Simulation summary

Formula; Symmetry; Method; Total spin moment per formula unit [μB]
Cs2Ca8Pb3Bi2; I4/mmm; PBE; 0.00
Sn3S2I2; C2/m, #12; HSEsol; 0.00